PBE run on Zr3Ta3Ga4 (Amm2) finished: unit cell volume (Z = 2) = 365.9 Å³
HSE06 run on Na2MoF5 (P4/mmm, no. 123) (remark: not the ground state) finished: unit cell volume (Z = 1) = 139.2 Å³
GAM run on Zr3ScPt4Pd8 (I4/mmm, no. 139) finished: unit cell volume (32 atoms) = 534.3 Å³
r2SCAN+rVV10 run on FrAmCl3 (I4/mcm) finished: unit cell volume (20 atoms) = 694.4 Å³
HISS+SOC run on K2ThSnS4 (P2/m, no. 10) finished: unit cell volume (Z = 1) = 223.9 Å³
SevenNet-l3i5 (machine-learned potential) run on Co5CuAl6 (Cmmm) finished: unit cell volume = 285.1 Å³, number of formula units Z = 2, volume per atom = 11.88 Å³
RPBE run on HfMoN2 (P-3m1) finished: unit cell volume (Z = 1) = 44.90 Å³
r2SCAN run on Tm3Ir (Pnma) finished: unit cell volume = 403.7 Å³, number of atoms in the cell = 16
PET-OMAD-S (machine-learned potential) run on TiWRuCu (P4mm, no. 99) finished: unit cell volume = 56.28 Å³, number of formula units Z = 1
CHGNet 0.3.0 (machine-learned potential) run on rutile VO2 (remark: doubtful: it relaxed to a cell whose proportions differ from the given one's by over 8%) finished: unit cell volume = 61.80 Å³, number of atoms in the cell = 6
HSEsol run on ScAgCuZn (F-43m, no. 216) finished: unit cell volume = 253.5 Å³, number of atoms in the cell = 16
r2SCAN+U run on beta-NiUO4 finished: unit cell volume (24 atoms) = 289.9 Å³, volume per atom = 12.08 Å³
r2SCANh run on NaAg23(PO4)8 (I-4, no. 82) finished: unit cell volume (Z = 2) = 1737 Å³
LDA run on IrAgCu2 (Pmm2, no. 25) finished: unit cell volume (Z = 1) = 52.93 Å³
PBE+U run on NaAlV3O8 (Cm, no. 8) finished: unit cell volume = 283.9 Å³, number of atoms in the cell = 26
HSEsol run on ordered Al0.5In0.5P0.25As0.25Sb0.5 (Fmm2, no. 42) finished: unit cell volume = 871.4 Å³, number of atoms in the cell = 32
PBEsol run on HfAu (P4/nmm, no. 129) finished: unit cell volume (4 atoms) = 75.36 Å³
r2SCAN run on La2Pt4Ga3 (Cmce) finished: unit cell volume = 688.0 Å³, number of atoms in the cell = 36
PBE run on ZnSiN2 (R3m, no. 160) finished: unit cell volume (hexagonal axes) = 129.5 Å³, number of formula units Z = 3
r2SCAN run on Y2ScAlN4 (P2/m) finished: unit cell volume = 98.43 Å³, number of formula units Z = 1
r2SCAN run on B2 LaMg (Pm-3m) finished: unit cell volume (2 atoms) = 63.04 Å³
PET-OMAD-S (machine-learned potential) run on NbPt (Pmma, no. 51) finished: unit cell volume (Z = 2) = 63.65 Å³
Stillinger-Weber (force field) run on Zn6S5Se (P3m1) finished: unit cell volume (12 atoms) = 243.9 Å³
PET-OMAD-S (machine-learned potential) run on Sn2Pb3Si3 (Pm, no. 6) (remark: doubtful: it relaxed to a cell whose proportions differ from the given one's by over 8%) finished: unit cell volume = 243.8 Å³, number of atoms in the cell = 8
r2SCAN+rVV10 run on MgAuInSe2 (Pccm, no. 49) finished: unit cell volume (Z = 2) = 252.8 Å³
PET-OMAD-S+D3(BJ) (machine-learned potential) run on K2CdTe2 (Ibam, no. 72) finished: unit cell volume = 691.2 Å³, number of atoms in the cell = 20
LDA run on ordered SnS0.5Te0.5 (Pm, no. 6) finished: unit cell volume (4 atoms) = 113.2 Å³
r2SCAN+rVV10 run on HgGe10 (P6/mmm, no. 191) finished: unit cell volume = 1033 Å³, number of formula units Z = 4
r2SCAN+rVV10 run on Mg(NH3)(H5BN)2 (P21/c, no. 14) finished: unit cell volume = 592.0 Å³, number of atoms in the cell = 76, volume per atom = 7.790 Å³
rMS-RPBEl run on Fr2Se3 (Cmc21) finished: unit cell volume = 955.7 Å³, number of atoms in the cell = 20
r2SCAN+U run on Y4MgMn3O12 (P-1, no. 2) finished: unit cell volume (20 atoms) = 222.2 Å³
r2SCAN run on NdPdGa3 (I-4m2, no. 119) finished: unit cell volume = 189.7 Å³, number of formula units Z = 2, volume per atom = 18.97 Å³